Computed values

DFT-r2SCAN gives CrPt4CuGa2 (P4/mmm) a formation energy of -0.52 eV/atom.
r²SCAN+rVV10 gives RbCaBrCl₂ (P4mm) a formation energy of -2.48 eV/atom.